Bi in Rh at 800 °C and −0.5 GPa by VASP (PBE) (remark: positive pressure is hydrostatic tension) -> exchange activation energy 0.560 eV, ΔV_rel(solute) 9.51 Å³, attempt rate 2.08 THz, log10 of the solute diffusion coefficient in cm²/s -14.37